Simulation summary

Tersoff (force field) predicts that Si7Ge (P-43m) has a volume of the unit cell of 162.7 Å³, a number of formula units Z of 1 and a volume per atom of 20.34 Å³.
DFT-r2SCAN predicts that CuPtTa (Pnma) has a unit cell volume (Z = 4) of 178.4 Å³.
PBEsol+D3 gives NaRbTe (P4/nmm) a volume of the unit cell of 214.8 Å³ and a number of atoms in the cell of 6.
DFT-PBEsol gives AgNaBr2 (R-3m) a unit cell volume (hexagonal axes) of 292.8 Å³ and a number of formula units Z of 3.
DFT-r2SCAN predicts that Co4MnGd (F-43m) (remark: not the ground state) has a unit cell volume of 337.4 Å³, a number of atoms in the cell of 24 and a volume per atom of 14.06 Å³.
PBE+U gives KMnZn3F9 (P-6c2) a unit cell volume of 519.4 Å³, a number of atoms in the cell of 28 and a volume per atom of 18.55 Å³.
DFT-r2SCAN predicts that AlGa2AsSe3 (P1) has a cell volume (7 atoms) of 169.5 Å³.
DFT-r2SCAN predicts that Pb2ZrSnSe6 (Cm) has a conventional cell volume (20 atoms) of 677.0 Å³.
DFT-HSE06 predicts that stannite Cu2ZnSiTe4 (I-42m) has a unit cell volume (16 atoms) of 430.1 Å³ and a volume per atom of 26.88 Å³.
DFT-PBEsol gives NbHf3C4 (Pm-3m) a conventional cell volume (Z = 1) of 95.43 Å³.
r²SCAN+rVV10 gives ullmannite-type IrBiS a volume of the conventional unit cell (12 atoms) of 234.2 Å³.
DFT-PBE predicts that D022 GaMn3 has a unit-cell volume of 101.1 Å³, a number of atoms in the cell of 8 and a volume per atom of 12.63 Å³.